Simulation summary

WPd$_2$Au (R$\bar{3}$m, No. 166) / rev-vdW-DF2 / DOS near E$_F$ (about ±0.2 eV): 0.817 states/eV per atom / Fermi-surface average of v$_F$: 4.651 10⁵ m/s